DFT results

crystal; symmetry; method; remark; ΔEf [eV per atom]; experiment
Tl2BaCd2Se4; C2/m, no. 12; DFT-PBEsol; -; -0.76; -
BeHgCuS3; Imm2; hybrid DFT (HSE06); doubtful: it includes the strain energy of another functional's geometry; -0.41; -
K2VCl6; Immm, no. 71; r2SCAN+U+rVV10; -; -1.75; -
Na6LiSc14As7S14; R3; r2SCAN+rVV10; -; -1.85; -
NiP2; Pnnm; DFT (r2SCAN); -; -0.44; NiP2 (C2/c): formation enthalpy = -30.9 kcal/mol (298 K)
NaCa2TcH6; Fm-3m, no. 225; DFT (r2SCAN); -; -0.53; -
Ba4Cd2BiAsSb2; Pm, no. 6; DFT (r2SCAN); -; -1.01; -
La4Cd3Ga; R-3m; hybrid DFT (HSE06); -; -0.44; -
MoZr2TiN4; Pmm2, no. 25; mBEEF; doubtful: it includes the strain energy of another functional's geometry; -1.39; -
Na2CaP2O7; P-1; DFT (r2SCAN); -; -2.69; -
BaCaAg2As2; P-3m1, no. 164; r2SCAN+rVV10; -; -0.91; -
Fe8In2Sn; C2/m, no. 12; DFT (r2SCAN); -; 0.11; -